First-principles data

PdCu₅ [Cmmm] by PET-OMat-S (machine-learned potential) -> frequency of the lowest Γ-point optical mode (negative values denote imaginary frequencies) 128.0 cm-1